First-principles data

We ran DFT-r2SCAN on Y14N9S5 (space group R-3m) and found that its least plasma energy over polarisations is 0.72 eV, its ratio of the second-greatest to the greatest of the three principal plasma energies is 1, its share of sunlight that a flat surface absorbs is 57 %, its transmittance of daylight through a film 200 nm thick is 9 %, its plasmonic quality −ε1/ε2 at 555 nm is 0.00 and its reflectance at 555 nm is 10 %.